DFT results

## PtPbO3 (P63, #173)
hybrid DFT (HSE06) results
unit-cell volume (10 atoms): 162.3 Å³

## Pt4CrV (Pmmm, #47)
SevenNet-l3i5 (machine-learned potential) results
unit cell volume (6 atoms): 87.21 Å³

## PdTeSe (Pmn21, #31)
r²SCAN+SOC results
conventional cell volume: 140.0 Å³
number of formula units Z: 2
volume per atom: 23.33 Å³

## Hf2Co7 (C2/m)
DFT-PBEsol results
unit cell volume: 221.0 Å³
number of atoms in the cell: 18

## AuOsYLu (F-43m, #216)
DFT-PBEsol results
unit cell volume (16 atoms): 317.1 Å³

## AlPdNi2 (P4/mmm, #123)
DFT (r2SCAN) results
volume of the unit cell: 48.87 Å³
number of atoms in the cell: 4

## strontium zinc oxide (Cmcm, #63)
MACE-MPA-0 (machine-learned potential) results
unit cell volume: 229.0 Å³
number of formula units Z: 4

## PtMgCe (P-62m, #189)
DFT (r2SCAN) results
conventional cell volume: 204.7 Å³
number of atoms in the cell: 9

## Ga4PtRhLi2 (R-3m, #166)
CHGNet 0.3.0 (machine-learned potential) results
volume of the unit cell (hexagonal axes, 24 atoms): 346.5 Å³

## AlAgBa2 (R3m, #160)
PET-OMat-S (machine-learned potential) results
cell volume (hexagonal axes, 12 atoms): 514.7 Å³

## CrBrI2 (Cmcm, #63)
optPBE-vdW results
remark: not the ground state
unit cell volume: 555.4 Å³
number of atoms in the cell: 16

## KMgBiBr6 (P312)
AM05 results
cell volume V: 311.1 Å³
number of atoms in the cell: 9

## Cd2Br3I (P-6m2, #187)
DFT-PBE results
unit cell volume: 227.5 Å³
number of atoms in the cell: 6
volume per atom: 37.92 Å³

## LiYSSe (Cmm2, #35)
DFT-PBEsol results
unit cell volume: 350.0 Å³
number of formula units Z: 4

## Hg3S2Se (P3m1, #156)
r²SCAN+D4 results
conventional cell volume: 161.2 Å³
number of atoms in the cell: 6

## AuLa4Te2Se (P2/m, #10)
r²SCAN+rVV10 results
unit cell volume: 251.9 Å³
number of formula units Z: 1
volume per atom: 31.49 Å³

## Cd2Rh3Nb (P4/mmm, #123)
hybrid DFT (HSE06) results
conventional cell volume (6 atoms): 97.16 Å³
volume per atom: 16.19 Å³

## TiAl3N4 (P-43m)
DFT (LDA) results
cell volume: 84.78 Å³
number of atoms in the cell: 8

## SnGa3Pd2Sc6 (I4mm, #107)
MACE-MPA-0 (machine-learned potential) results
unit cell volume: 464.5 Å³
number of atoms in the cell: 24
volume per atom: 19.36 Å³

## WTiCB (R3m, #160)
DFT-PBEsol results
unit cell volume (hexagonal axes): 125.5 Å³
number of atoms in the cell: 12

## hcp tantalum (P63/mmc, #194)
DFT (r2SCAN) results
volume of the conventional unit cell (2 atoms): 36.96 Å³

## In2Cd2AuIr (P4/mmm, #123)
DFT (r2SCAN) results
cell volume: 536.3 Å³
number of formula units Z: 4
volume per atom: 22.35 Å³

## Al2Cu4Ni (I4mm, #107)
BEEF-vdW results
conventional cell volume (Z = 2): 181.9 Å³
volume per atom: 12.99 Å³

## CaWO4 (I41/a)
DFT (LDA) results
cell volume: 291.2 Å³
number of formula units Z: 4

## NbTiZrN3 (Imm2, #44)
DFT-PBE results
unit cell volume: 130.4 Å³
number of atoms in the cell: 12

## AgW3 (Fm-3m)
AM05 results
volume of the conventional unit cell: 253.6 Å³
number of formula units Z: 4
volume per atom: 15.85 Å³

## Cd5S3SeTe (R3m, #160)
PET-OMat-S (machine-learned potential) results
unit cell volume (hexagonal axes): 862.8 Å³
number of atoms in the cell: 30
volume per atom: 28.76 Å³

## Au2AgNa3Se3 (P21/m, #11)
r²SCANh results
unit-cell volume (Z = 2): 536.9 Å³

## NiPdSi2 (P21/m, #11)
SevenNet-0 (machine-learned potential) results
cell volume: 109.9 Å³
number of formula units Z: 2

## Ta2GeSi3 (P4mm, #99)
BEEF-vdW results
cell volume (6 atoms): 90.73 Å³

## SnMn6YGe5 (P-6m2, #187)
DFT-PBE results
cell volume V: 196.0 Å³
number of formula units Z: 1
volume per atom: 15.07 Å³

## TaRu4Al3 (Pmmm)
SevenNet-0 (machine-learned potential) results
volume of the conventional unit cell: 113.7 Å³
number of atoms in the cell: 8